ZrCo6Si6 (P6/mmm) by GFN1-xTB (tight binding) => unit cell volume 164.3 Å³, number of atoms in the cell 13
Re₂NiSn₃ (Cmmm) by DFT-r2SCAN => conventional cell volume 232.1 Å³, number of atoms in the cell 12, volume per atom 19.34 Å³
Co6NiP4 (P-6m2) by DFT-r2SCAN => unit-cell volume (Z = 1) 118.1 Å³, volume per atom 10.74 Å³
CoAgAl2 (P4/mmm) by MACE-MPA-0 (machine-learned potential) => cell volume V 55.21 Å³, number of formula units Z 1
Ag₉Pd₅ (P3m1) by PET-OMAD-S (machine-learned potential) => unit cell volume 221.8 Å³, number of formula units Z 1, volume per atom 15.84 Å³
Rh₂Sn₃S₃ (R3̄) by DFT-r2SCAN => unit cell volume (hexagonal axes, Z = 12) 2003 Å³
HFeO2 (Pmn21) by DFT-PBEsol => volume of the conventional unit cell (Z = 2) 54.80 Å³
SrBiNbO5 (Pnma) by DFT-r2SCAN => conventional cell volume (32 atoms) 516.5 Å³